Calculated properties

Formula & Space group & Case & Method & Remark & Result \\
\hline
Ca$_{3}$NF$_{3}$ & Pm$\bar{3}$m, no. 221 & - & r2SCAN+rVV10 & - & volume 15 Å³ per atom \\
Sn$_{2}$NiSrSb & I4mm, no. 107 & - & r2SCAN meta-GGA & - & density 6.75 g/cm³; cohesive energy 3.58 eV/atom; states at Fermi level 0.20 per eV per atom \\
SnPbO$_{3}$ & R3c, no. 161 & - & GGA-PBEsol & without LO-TO splitting & highest zone-center phonon 708 cm⁻¹ \\
Zr$_{3}$LaN$_{5}$ & Cm, no. 8 & - & r2SCAN meta-GGA & - & theoretical band gap 1.2 eV \\
AlBP$_{2}$ & P3m1, no. 156 & (11$\bar{2}$0) in-plane biaxial strain of +0.5% & DFT-LDA & doubtful: the gap is so narrow that the bands may be inverted & electron effective mass 0.28 electron masses \\
D022 Al$_{3}$Ti & I4/mmm, no. 139 & under uniaxial strain of -0.8% in the [001] direction & PET-MAD-S 1.6 (machine-learned potential) & - & lowest optical phonon at the zone centre (negative if imaginary) 210.8 cm⁻¹ \\
Pd$_{7}$Cs$_{2}$Sb$_{2}$ & P321, no. 150 & - & r2SCAN+rVV10 & - & density 6.71 g/cm³; cohesive energy 3.80 eV/atom; states at Fermi level 0.426 per eV per atom \\
SrC$_{4}$O$_{4}$ & C2/c, no. 15 & - & r2SCAN meta-GGA & without LO-TO splitting & highest zone-center phonon 1837 cm⁻¹ \\
FeCaH$_{4}$ & Cmcm, no. 63 & - & GGA-PBEsol & - & density 3.44 g/cm³; states at Fermi level 0.34 per eV per atom \\
Hf2CP & P63/mmc & - & r2SCAN meta-GGA & - & volume 15 Å³ per atom \\
ZrHf$_{2}$ScN$_{4}$ & P4/mmm, no. 123 & - & r2SCAN meta-GGA & - & spin polarisation of the current, negative for the minority spin 0.0 % \\
BeLi$_{7}$B$_{3}$N$_{6}$ & C2, no. 5 & - & r2SCAN+rVV10 & - & magnetic moment 0.0 μB per atom \\